DFT results

We ran PBEsol+DMFT on Fe2Ir4Pt3 (C2/m) (on the lattice of Fe2Ir4Ni3) and found that its electronic specific-heat coefficient γ is 46.530 mJ/(mol K²). When WV2S2Se4 (Cm) (on the lattice of WMo2S2Se4) is calculated with PBEsol+DMFT, the electronic specific-heat coefficient γ is 18.504 mJ/(mol K²). When HfTiVS6 (P3m1) (on the lattice of HfTiVSe6) is calculated with PBEsol+DMFT, the electronic specific-heat coefficient γ is 53.424 mJ/(mol K²). When Co4Pt5 (I4/mmm) is calculated with PBEsol+DMFT, the electronic specific-heat coefficient γ is 131.94 mJ/(mol K²). When VRuCoNi (Pmmm) is calculated with PBEsol+DMFT, the electronic specific-heat coefficient γ is 19.788 mJ/(mol K²). When Sr2Ru2CP2 (C2/m) is calculated with PBEsol+DMFT, the electronic specific-heat coefficient γ is 10.486 mJ/(mol K²). We ran PBEsol+DMFT on Fe4NiGa5 (P4/mmm) and found that its electronic specific-heat coefficient γ is 53.10 mJ/(mol K²). We ran PBEsol+DMFT on Cr4Cu2CN (Pmm2) (-1.5% uniaxial strain along [001]) (remark: doubtful: differences from other cells or methods may come from unequal k-meshes, smearings or other settings) and found that its electronic specific-heat coefficient γ is 22.720 mJ/(mol K²).